Calculations on KPt5Ge2 (space group Immm) with r2SCAN meta-GGA yield a formation energy per atom of -0.42 eV per atom. With r2SCAN+rVV10, we obtain for YPoI (space group Pmmn, no. 59) a m*$_{h}$,a of 0.22 mₑ and a m$_{h}$* (∥ b) of 0.53 mₑ.